Calculated properties

zircon-type HfSiO4, migration of the B interstitial, singly negative | HSE (remark: this method missed its lab check) | diffusion barrier along [0 1 0]: 1.34 eV
hexagonal Sb2Te (P-3m1), Sb migration by the vacancy mechanism, path: the easiest | r2SCAN+rVV10 on a learned potential's paths | migration energy: 1.60 eV
zircon-type ZrSiO4, migration of the C interstitial, doubly negative | RPA+ on r2SCAN's orbitals (remark: this method missed its lab check) | diffusion barrier along [1 0 0]: 1.46 eV
θ-Al2O3, migration of the Ru interstitial, singly positive, unpaired electrons: 1 | RPA+ on HSE06's orbitals (remark: this method missed its lab check) | diffusion barrier along [0 1 0]: 0.69 eV